Calculations on FeNb5 (P4/mmm, No. 123) with r2SCAN yield a lowest optical phonon at the zone centre (negative if imaginary) of 67.42 cm⁻¹.
With r2SCAN+rVV10, we obtain for Pu3NpK3Te8 (R-3m, No. 166) an effective density of valence states at 300 K of 2e+20 per cm³, a distance to the next valence band of its spin of 0.00 eV and a distance to the valence top of the other spin of 0.59 eV.
Calculations on ZnNi4La (P-6m2, No. 187) with r2SCAN yield a unscreened plasma energy of free electrons of 3.26 eV, a least unscreened plasma energy over polarisations of 2.89 eV, a lowest plasmon of 8.94 eV, a plasmonic quality −ε1/ε2 at 633 nm of 0.27, a sunlight absorbed by an opaque piece of 39 % and a daylight through a 10 nm film of 23 %.
With r2SCAN, we obtain for CaLaSn6 (P4/mmm) an absorption of a small sphere in water (400 to 700 nm) of 12 μm²/μm³ and an absorption of a small sphere in water (700 to 1350 nm) of 2.1 μm²/μm³.
With HSE06, we obtain for AlAgSeS (I212121, No. 24) a volume of 23.0 Å³/atom.
With r2SCAN+rVV10, we obtain for C11H8Cl2N2OZn (C2/c, No. 15) a mean Bader charge (N) of -1.35 e, a mean Bader charge (H) of 0.11 e, a mean Bader charge (Zn) of 1.19 e, a mean Bader charge (C) of 0.29 e, a mean Bader charge (O) of -1.16 e and a mean Bader charge (Cl) of -0.69 e.
Calculations on SrMgSnP2O8 (P-1, No. 2) with r2SCAN yield an elastic constant (C24) of 1.8 GPa, an elastic constant (C25) of -4.1 GPa, an elastic constant (C26) of 5.6 GPa, an elastic constant (C34) of -4.7 GPa, an elastic constant (C35) of -15.8 GPa and an elastic constant (C36) of 11.6 GPa.
Calculations on Ga2Pt5Fe (Cmmm, No. 65) with r2SCAN yield a shear modulus of 78.6 GPa, a Young's modulus of 211 GPa, a Poisson ratio of 0.34, a density of 16.5 g/cm³, a hydrostatic bulk modulus of 221 GPa and a universal anisotropy index of 0.41.
With PBEsol, we obtain for Pb2HfSrO6 (F-43m, No. 216) a volume of 14.4 Å³/atom.
With r2SCAN+U+rVV10 shifted to the HSE06 gap, we obtain for CoCsBr4 (I4122, No. 98) a theoretical onset above band gap of 0.02 eV, an onset of direct absorption at 10 per μm of 2.32 eV, a direct absorption at 589 nm of 0.00 per μm and an efficiency of an ideal solar cell 0.5 μm thick by direct absorption of 16.2 %.
Calculations on FeY6Ge2 (P-62m, No. 189) with r2SCAN yield an electrons per atom (filled shells, Y 4d) of 2.0, a band centre from the Fermi level (filled shells, Y 4d) of -1.50 eV, an electrons per atom (filled shells, Fe 3d) of 6.6, a band centre from the Fermi level (filled shells, Fe 3d) of -2.67 eV, an electrons per atom (filled shells, Ge 4s) of 1.4 and a band centre from the Fermi level (filled shells, Ge 4s) of -8.25 eV.
Calculations on Ni2Fe2Mn3 (Imm2, No. 44) (under 5 GPa) with MEAM (force field) yield a volume of 11.5 Å³/atom.
Calculations on Ca9La3Ni3Ti5TaN18 (Fmm2) (double counting: fixed, bands: pbesol, kelvin: 600) with PBEsol+DMFT at 600 K with a fixed double counting yield a magnetic ions' share of the states at the poorer edge of the gap by DMFT, taken as 0 if there is no gap or a wide band sets it of 0.00 %.
Calculations on Mo2LaSi2C (P4/mmm, No. 123) with vdW-DF3-opt2 yield a volume of 16.3 Å³/atom.
Calculations on RbN3 (112) covered by Ag (100) with r2SCAN+rVV10 yield a shortest distance across of 2.39 Å and an interface dipole of 1.53 eV.
Calculations on CuH10As4O16 (P-1, No. 2) with r2SCAN+rVV10 yield a gap slope with pressure of -52.7 meV/GPa, a theoretical gap slope with log volume of 1.84 eV, a theoretical least direct gap slope with log volume of 1.75 eV and a hydrostatic bulk modulus of 34.9 GPa.